DFT results

Compound, Method, Remark, Result
tetragonal AgInSe2(110)/chalcopyrite AgGaTe2(110) interface, r²SCAN+rVV10, not checked against measurements, valence offset (film less substrate) -0.47 eV; conduction offset (film less substrate) -0.75 eV
spinel Mg2GeO4(110)/cubic BaZrO3(110) interface, r²SCAN+rVV10 with HSE06 band edges, -, valence offset (film less substrate) -0.395 eV; conduction offset (film less substrate) 0.175 eV
tetragonal ZnSiAs2(100)/orthorhombic BaI2(100) interface, r²SCAN+rVV10 with HSE06 band edges, -, valence offset (film less substrate) 1.94 eV; conduction offset (film less substrate) -0.262 eV
rhombohedral InSe(0001)/cubic YN(100) interface, r²SCAN+rVV10 with HSE06 band edges, -, valence offset (film less substrate) -1.00 eV; conduction offset (film less substrate) -0.94 eV
rock-salt LiI(110)/tetragonal CuInSe2(110) interface, r²SCAN+rVV10 with HSE06 band edges, -, valence offset (film less substrate) -1.08 eV; conduction offset (film less substrate) 3.14 eV
"hexagonal PbI2(0001) [4H polytype]/rhombohedral RbDyO2(10-14) interface, fit 2", r²SCAN+rVV10 with HSE06 band edges, 4f levels left out, valence offset (film less substrate) -1.36 eV; conduction offset (film less substrate) -4.20 eV
hexagonal CdS(11-20)/fergusonite NdNbO4(110) interface, r²SCAN+rVV10 with HSE06 band edges, 4f levels left out, valence offset (film less substrate) 0.378 eV; conduction offset (film less substrate) -2.62 eV
Fm-3m NiO(100) on P-4m2 InGaP2(001) [zincblende (100)], r²SCAN+rVV10 with HSE06 band edges, -, valence offset (film less substrate) -1.31 eV; conduction offset (film less substrate) 1.54 eV
orthorhombic Ba2ZnBi2(010)/hexagonal CdS(11-20) interface, r²SCAN+rVV10 with HSE06 band edges, -, valence offset (film less substrate) 1.83 eV; conduction offset (film less substrate) -0.33 eV
zinc-blende AlSb(111)B/hexagonal WS2(0001) interface, r²SCAN+rVV10 with HSE06 band edges, -, valence offset (film less substrate) 1.07 eV; conduction offset (film less substrate) 1.12 eV
"Amm2 KNbO3(100) on Pbam PbZrO3(001), fit 2", r²SCAN+rVV10 with HSE06 band edges, -, valence offset (film less substrate) -1.63 eV; conduction offset (film less substrate) -1.87 eV
I-4 Cu2ZnGeTe4(100) on Pnma BiCuS2(001), r²SCAN+rVV10 with HSE06 band edges, -, valence offset (film less substrate) 1.06 eV
P63mc ZnO(11-20) on P-4m2 AlInP2(112) [zincblende (110)], r²SCAN+rVV10 with HSE06 band edges, -, valence offset (film less substrate) -1.31 eV; conduction offset (film less substrate) -0.971 eV
hexagonal K3P(10-10)/monoclinic As2Te3(100) interface, r²SCAN+rVV10 with HSE06 band edges, -, valence offset (film less substrate) 0.37 eV; conduction offset (film less substrate) 0.58 eV
cubic GaAs(110)/cubic AgCl(100) interface, r²SCAN+rVV10 with HSE06 band edges, -, valence offset (film less substrate) 1.70 eV; conduction offset (film less substrate) 0.650 eV
tetragonal PdS(110)/cubic Mg2Sn(110) interface, r²SCAN+rVV10 with HSE06 band edges, -, valence offset (film less substrate) -0.95 eV; conduction offset (film less substrate) -0.11 eV
cubic Si(111)/cuprite Cu2O(111) interface, r²SCAN+rVV10 with HSE06 band edges, -, valence offset (film less substrate) 0.527 eV; conduction offset (film less substrate) -0.309 eV
Fm-3m CaF2(111) on C2/m Gd3BiO3(001), r²SCAN+rVV10 with HSE06 band edges, 4f levels left out, valence offset (film less substrate) -7.24 eV; conduction offset (film less substrate) 1.63 eV
benitoite-type BaTiSi3O9(0001)/tetragonal Bi2O2Te(112) interface, r²SCAN+rVV10 with HSE06 band edges, -, valence offset (film less substrate) -3.05 eV; conduction offset (film less substrate) 1.81 eV
cubic GaP(110)/tetragonal AlInP2(100) [zincblende (110)] interface, r²SCAN+rVV10, not checked against measurements, valence offset (film less substrate) 0.10 eV; conduction offset (film less substrate) 0.07 eV
rhombohedral CaPdF6(01-12)/tetragonal CuGaS2(101) interface, r²SCAN+rVV10 with HSE06 band edges, -, valence offset (film less substrate) -3.02 eV; conduction offset (film less substrate) -0.770 eV
orthorhombic InPO4(011)/cubic PbTe(100) interface, r²SCAN+rVV10 with HSE06 band edges, -, valence offset (film less substrate) -3.13 eV
cubic RbCl(110)/monoclinic InTaO4(110) interface, r²SCAN+rVV10 with HSE06 band edges, -, valence offset (film less substrate) 0.0358 eV; conduction offset (film less substrate) 0.969 eV
P21/c Ba2Bi2O5(100) on I41/amd CaCrO4(100), r²SCAN+rVV10 with HSE06 band edges, -, valence offset (film less substrate) 2.51 eV; conduction offset (film less substrate) 1.67 eV
monoclinic Al2O3(100)/cubic BAs(110) interface, r²SCAN+rVV10 with HSE06 band edges, -, valence offset (film less substrate) -2.54 eV; conduction offset (film less substrate) 2.34 eV
"cubic AlP(110)/cubic K2Pt(111) interface, fit 2", r²SCAN+rVV10 with HSE06 band edges, -, valence offset (film less substrate) -1.50 eV; conduction offset (film less substrate) -1.05 eV
"chalcopyrite-type CuPN2(100)/cubic CuI(111)A interface, fit 3", r²SCAN+rVV10 with HSE06 band edges, -, valence offset (film less substrate) -0.611 eV; conduction offset (film less substrate) 0.122 eV
cubic In2O3(100)/triclinic Ca2V2O7(101) interface, r²SCAN+rVV10 with HSE06 band edges, -, valence offset (film less substrate) 0.287 eV; conduction offset (film less substrate) -1.62 eV
F-43m ZnTe(110) on F-43m CuI(110), r²SCAN+rVV10 with HSE06 band edges, -, valence offset (film less substrate) 0.103 eV; conduction offset (film less substrate) -0.419 eV
F-43m ZnTe(110) on Fm-3m SrCl2(111), r²SCAN+rVV10 with HSE06 band edges, -, valence offset (film less substrate) 2.98 eV; conduction offset (film less substrate) -1.64 eV
orthorhombic Sr3Sn2O7(100)/rhombohedral NaHoS2(10-14) interface, r²SCAN+rVV10 with HSE06 band edges, 4f levels left out, valence offset (film less substrate) -2.02 eV; conduction offset (film less substrate) -1.00 eV
tetragonal CuInS2(101)/monoclinic In2Ge2O7(010) interface, r²SCAN+rVV10 with HSE06 band edges, -, valence offset (film less substrate) 2.73 eV; conduction offset (film less substrate) 0.0422 eV